compound & symmetry & case & method & remark & result \\
\hline
Pd2GaAl & P21 & - & DFT (r2SCAN) & - & real part of the dielectric function at 633 nm 2.1; Im(ε) at 633 nm 20 \\
Chevrel phase CaMo$_{6}$S$_{8}$ & - & - & DFT (r2SCAN) & - & unscreened free-carrier plasma energy ħω_p 1.55 eV; minimum Drude plasma frequency over polarization directions 1.48 eV; lowest plasmon excitation energy 21.25 eV; solar absorptance of an opaque sample 63 %; visible light transmittance of a 10 nm film 26 %; spectral extent of optical hyperbolicity 0.00 eV \\
C38H30CuN4O4 & P-1 & - & r²SCAN+rVV10 & - & H–O nearest-neighbor distance 0.98 Å; H–C nearest-neighbor distance 1.08 Å; N–C nearest-neighbor distance 1.29 Å; C–O nearest-neighbor distance 1.30 Å; distance between nearest carbon atoms 1.36 Å; Cu–O nearest-neighbor distance 1.90 Å \\
a-Al$_{25}$Hf$_{12.5}$O$_{62.5}$ (at.%) & - & Al$_\text{i}$ defect & hybrid DFT (HSE06) & this method missed its lab check; a learned potential made the glass & σ[ε$_{vert}$(+2→+3) − E$_{VBM}$] over sites 0.31 eV; σ[ε$_{vert}$(+1→+2) − E$_{VBM}$] over sites 0.69 eV \\
Bi$_{3}$FSr$_{5}$ & I4/mcm & T = 300 K & r²SCAN+rVV10 & - & size of cubic forces relative to harmonic forces in per cent for classical thermal motion 19; percentage contribution of four-phonon processes to the scattering of heat-carrying phonons 14; percentage contribution of tunneling to thermal conductivity 19 \\
F$_{8}$K$_{3}$Tl$_{3}$Zn & R$\bar{3}$m & - & r²SCAN shifted to the HSE06 gap & - & direct absorption onset at α = 1 μm⁻¹ 4.73 eV; calculated absorption onset energy minus bandgap 0.02 eV; direct absorption onset at α = 10 μm⁻¹ 4.76 eV; α$_{direct}$ at λ = 589 nm 0.00 per μm; maximum theoretical PV efficiency for a 0.5-micrometer-thick absorber (direct absorption only) 0.0 % \\
perovskite-type Mn4C & - & [001] axis strained uniaxially by +3.6% & DFT (r2SCAN) & - & density of states within about 0.2 eV of the Fermi energy 0.836 states/eV per atom; degree of spin polarisation around E$_{F}$ -25.53 %; largest local magnetic moment (spin contribution) 3.967 μB \\
InN$_{3}$SiSn & Pmn2$_{1}$ & - & r²SCAN+rVV10 & - & average volume per atom 14.2 Å³/atom \\
Zr2Pt2GaSb & I-42d & - & DFT (PBEsol) & - & wavenumber of the lowest-lying optical phonon at the Brillouin zone centre (negative if imaginary) 97.90 cm⁻¹ \\
AgBa$_{2}$Pt$_{4}$Zn$_{3}$ & P$\bar{4}$m2 & - & DFT (r2SCAN) & - & CIELAB lightness 76; CIELAB a* 2; color parameter b* 5; CIE 1976 a,b chroma 5 \\
Ba$_{3}$H$_{12}$Rh$_{2}$ & P$\bar{3}$m1 & - & DFT (r2SCAN) & - & ΔE$_{hull}$ 0.0 meV per atom; cohesive energy (E$_{coh}$) 3.25 eV atom⁻¹; density 4.55 g/cc \\
Ag$_{2}$In$_{2}$LaMg$_{2}$ & R$\bar{3}$m & - & DFT (r2SCAN) & - & magnitude of C$_{Q}$(In) 5.00 MHz; highest-frequency In NQR line 0.834 MHz \\
CuNb & P6$_{3}$/mmc & - & hybrid DFT (HSE06) & - & wavenumber of the lowest-lying optical phonon at the Brillouin zone centre (negative if imaginary) 135.6 cm⁻¹ \\
CuInSSe & Cc & N$_\text{S}$ defect, at the chemical potential limit most favorable to the defect & r²SCAN with HSE06 band edges & - & E$_{form}$ (E$_{F}$ at midgap) 2.65 eV \\
Al$_{9}$Pd$_{2}$Sr (100) & I4$_{1}$/amd & terminated by SrPdAl over 2 Al and, on the other side, terminated by 2 Al over 2 Al and Pd & DFT (r2SCAN) & - & average surface energy 0.92 J/m^2; average isotropic surface stress (positive = tensile) 2.8 N/m \\
ordered Mg$_{7}$Ga$_{0.5}$Al$_{0.5}$ & P$\bar{6}$m2 & - & DFT (r2SCAN) & - & Bader partial charge averaged over Ga sites -2.64 e; Bader partial charge averaged over Al sites -3.61 e \\
F$_{2}$Te$_{3}$Zr$_{2}$ & P$\bar{1}$ & - & r²SCAN+rVV10 & - & average volume per atom 25.2 Å³/atom \\
PdRhSn$_{4}$ & P4/mmm & - & DFT (r2SCAN) & - & interband ε$_{2}$ at 0.5 eV 24; interband ε$_{2}$ at 0.75 eV 14; interband ε$_{2}$ at 1 eV 15; interband ε$_{2}$ at 1.25 eV 18; interband ε$_{2}$ at 1.5 eV 21; interband ε$_{2}$ at 2 eV 23 \\
pyrite-type nickel diarsenide & Pa$\bar{3}$ & electrons in the conduction band & r²SCAN + spin-orbit coupling & The undoped crystal's own electrons and holes change the coefficient by 10 μV/K or more up to 10²¹ per cm³ at 300 K, up to 10²¹ at 600 K and up to 10²¹ at 900 K, and the second set's often at heavier doping and lower temperature too. Those values, of which some even have their sign reversed, hang on the overlap, and on giving electrons and holes the same relaxation time. r2SCAN can close a real gap. HSE06 gives these bands no gap & Seebeck coefficient (1e+18 cm⁻³ doping, 900 K) 40 μV K⁻¹; Seebeck coefficient (1e+19 cm⁻³ doping, 900 K) 40 μV K⁻¹; Seebeck coefficient (1e+20 cm⁻³ doping, 900 K) 37 μV K⁻¹; Seebeck coefficient (1e+21 cm⁻³ doping, 900 K) 8 μV K⁻¹ \\
Bi$_{2}$Nb$_{3}$Te$_{5}$ & R3m & - & r²SCAN+rVV10 & - & bulk modulus B$_{0}$ 97 GPa \\
Cr(100)/BaMoO$_{3}$(100) junction & - & - & r²SCAN+rVV10 & - & work of separation W$_{sep}$ 4.86 J/m^2; d$_{min}$ (film–substrate) 1.92 Å; contact potential V$_{c}$ 0.576 eV \\
Ba$_{2}$CdPt$_{2}$Zn & C2/m & - & BEEF-vdW & - & density of states within about 0.4 eV of the Fermi energy 0.440 states/eV per atom; enthalpy of mixing ΔH$_{mix}$ from the P63/mmc end members BaPtZn and BaPtCd -0.720 meV per atom \\
CsAg2MoCl8 & P-1 & - & r²SCAN+U+rVV10 & - & calculated band gap in the semiconducting spin channel 2.09 eV \\
CrIr$_{5}$ & Cmmm & - & DFT (r2SCAN) & - & abs(m$_{spin}$) on Cr (SOC) 2.30 μB; abs(m$_{spin}$) on Ir (SOC) 0.21 μB; total spin mag. moment incl. SO coupling 1.31 μB per formula unit \\